Simulation summary

- Y8W11O46 [P2]: r2SCAN+U (remark: the magnetic order is undecided) magnetic moment 2.00 μB per formula unit
- ZnMgO$_2$ [Pna2$_1$, orthorhombic]: HSE06 magnetic moment 0.00 μB per formula unit
- (C$_4$H$_5$O$_2$N$_3$)(NH$_3$) [P1, triclinic]: r2SCAN+D4 magnetic moment 0.00 μB per formula unit
- SrMg5P4 [I-4m2]: LAK magnetic moment 0.00 μB per formula unit
- NpIn$_3$La$_2$Te$_6$ [C2/m, monoclinic]: r2SCAN+rVV10 magnetic moment 0.00 μB per formula unit
- Li$_2$Si$_3$B$_2$O$_{10}$ [I$\bar{4}$2d, tetragonal]: r²SCAN magnetic moment 0.00 μB per formula unit
- In6Mn2PtO8 [Fm-3m]: r²SCAN magnetic moment 0.00 μB per formula unit
- Ir$_4$Co [R$\bar{3}$m, rhombohedral]: r²SCAN magnetic moment 2.14 μB per formula unit
- ZrSc [P$\bar{6}$m2, hexagonal]: PBE magnetic moment 0.00 μB per formula unit
- TiVTaS6 [P3m1]: PBEsol (remark: another spin order may be lower) magnetic moment 1.01 μB per formula unit
- Sc3PdGa3 [Cmcm]: r²SCAN magnetic moment 0.00 μB per formula unit
- VMoW$_2$Te$_8$ [P3m1, trigonal]: r2SCANh (remark: another spin order may be lower) magnetic moment 1.00 μB per formula unit